Calculated properties

[r2SCAN + spin-orbit coupling] Ta₂Mg₃O₈ (C2/c), hole transport: Seebeck coefficient (1e+18 cm⁻³ doping, 600 K) = 809 uV/K, Seebeck coefficient (1e+19 cm⁻³ doping, 600 K) = 611 uV/K, Seebeck coefficient (1e+20 cm⁻³ doping, 600 K) = 413 uV/K, Seebeck coefficient (1e+21 cm⁻³ doping, 600 K) = 218 uV/K
[DFT-PBEsol] AlGa₂In₄P₇ (R3m), -0.5% uniaxial strain parallel to [11̄00]: mean atomic volume = 23.1 Å^3/atom
[DFT-HSE06] ordered PdSe₀.₅S₁.₅ (P2₁) (remark: doubtful): theoretical energy gap = 0.80 eV
[DFT-r2SCAN] Zr₈CO₃ (C2/m): ΔEf = -1.62 eV atom⁻¹
[DFT-r2SCAN] BaSrPtBr (P21/m), on the lattice of BaSrPtI (remark: without LO-TO splitting): highest optical phonon frequency at Γ = 128 1/cm
[sX-LDA] Rb2ZrCl2I4 (C2/m), (001) surface, 12.8 Å film (remark: doubtful: it includes the strain energy of another functional's geometry): γ_surf = 0.08 J m⁻²
[r2SCAN+rVV10] AuYGeTe₃ (Cmcm): partial DOS of Y 4d states at EF per eV and Y atom = 0.049, partial DOS of Au 5d states at EF per eV and Au atom = 0.071, partial DOS of Ge 4s states at EF per eV and Ge atom = 0.006, partial DOS of Ge 4p states at EF per eV and Ge atom = 0.14, partial DOS of Te 5s states at EF per eV and Te atom = 0.001, partial DOS of Te 5p states at EF per eV and Te atom = 0.14
[DFT-r2SCAN] Hg₂Na₃ (P4₂/mnm): plasma energy ħω_p = 3.37 eV, rms electron group velocity at EF = 5.67 ×10⁵ m/s, ρ·λ = 26.9 ×10⁻¹⁶ Ω m², minimum unscreened plasma frequency = 2.86 eV, maximum plasma frequency = 4.21 eV, electrical resistivity times electron mean free path (ρ·λ) for transport along the best axis = 18.2 ×10⁻¹⁶ Ω m²